First-principles data

monoclinic AlNbO<sub>4</sub>
functional: AFQMC on the volume (with the RPA's size correction and r2SCAN's curve)
bulk modulus by AFQMC: 189.8 GPa
volume by AFQMC: 11.73 Å³ per atom

monoclinic GaAlO<sub>3</sub>
functional: AFQMC on the volume (with the RPA's size correction and r2SCAN's curve)
bulk modulus by AFQMC: 185 GPa
volume by AFQMC: 9.90 Å³ per atom